Calculated properties

We ran r²SCAN on YbCmV2O8 (I-4m2, No. 119) and found that its unit cell volume is 325.2 Å³, its number of atoms in the cell is 24 and its volume per atom is 13.55 Å³.
When Ba2MnCmO6 (Fm-3m, No. 225) is calculated with r2SCAN+U, the volume of the unit cell (40 atoms) is 568.0 Å³ and the volume per atom is 14.20 Å³.
We ran PBEsol on Sb2S3 (antimony sulfide) (Fddd, No. 70) and found that its volume of the unit cell (80 atoms) is 2072 Å³.
When As2TeS2 (P2_1/c, No. 14) is calculated with r2SCAN+rVV10, the unit cell volume (Z = 4) is 518.2 Å³.
When AlPd3 (R-3m, No. 166) is calculated with HSE06, the unit cell volume (hexagonal axes) is 174.2 Å³, the number of atoms in the cell is 12 and the volume per atom is 14.52 Å³.
We ran r2SCAN+rVV10 on CsYI3 (P6_3/mmc, No. 194) and found that its unit-cell volume (10 atoms) is 424.3 Å³.
We ran r2SCAN+rVV10 on Ti4PtAg (Cmmm, No. 65) and found that its unit cell volume (Z = 2) is 194.8 Å³ and its volume per atom is 16.23 Å³.
We ran optB88-vdW on Pb2TeS (R-3m, No. 166) and found that its cell volume V (hexagonal axes) is 369.5 Å³ and its number of formula units Z is 3.
When YGeTaO6 (P-31c, No. 163) is calculated with SCAN+rVV10, the unit-cell volume (Z = 2) is 216.8 Å³.
We ran HSE06 on Ba3NF3 (P2_1/m, No. 11) and found that its unit-cell volume is 320.9 Å³ and its number of formula units Z is 2.
We ran r²SCAN on ZrCo3B2 (P6/mmm, No. 191) and found that its conventional cell volume (6 atoms) is 60.86 Å³.
When L10 PdAu (P4/mmm) is calculated with PBE, the unit cell volume (2 atoms) is 33.10 Å³.
When beta-V4As3 is calculated with r²SCAN, the unit cell volume is 434.8 Å³ and the number of formula units Z is 4.
We ran r²SCAN on Ag6InAl2 (C2/c) and found that its unit cell volume (36 atoms) is 627.8 Å³ and its volume per atom is 17.44 Å³.
When La3AgGa3 (C2/m) is calculated with r²SCAN, the unit cell volume is 736.4 Å³ and the number of formula units Z is 4.
When SrTiO3 (STO) (R3m, No. 160) is calculated with HSE06, the cell volume (hexagonal axes, 15 atoms) is 178.2 Å³ and the volume per atom is 11.88 Å³.